Computed values

crystal & functional & energy relative to the Pnma structure [meV/atom] \\
\hline
B2 IrGa & PBEsol & -117.0 \\